Simulation summary

Cu2VS4 (P-42m); HSE06+D3(BJ); average volume per atom 19.4 Å³ per atom
TiSn₂ (I4/mcm); r2SCAN meta-GGA; average volume per atom 23.0 Å³ per atom
La2Zn4GaAl3 (P-4m2); r2SCAN meta-GGA; Ga quadrupolar coupling constant C_Q (absolute value) 23.5 MHz; maximum gallium nuclear quadrupole resonance (NQR) frequency 11.7 MHz
BaGeOF₄ (Pbcm), aluminum atom occupying a germanium lattice site; r²SCAN with HSE06 band edges (remark: further charges may be stable); 0–0 transition energy for electron capture starting from charge state 0 4.16 eV; Franck-Condon shift d_FC for capture of an electron by a center of charge 0 1.55 eV; ⟨ħω⟩ (e⁻ capture, initial q = 0) 56 meV; lower bound on the HR factor for electron capture at charge 0 27.7; classical ΔE_b for nonradiative electron capture at charge 0 1.09 eV; emission peak energy for radiative electron capture in charge state 0 2.60 eV